Calculated properties

Experiment gives CaZn2 (Imma) a formation enthalpy of -22.5 kcal/mol, or -0.325 eV/atom (298 K).
Q: What does r2SCAN+D3 give for CaZn2 (Imma)?
A: The formation energy is -0.31 eV atom⁻¹.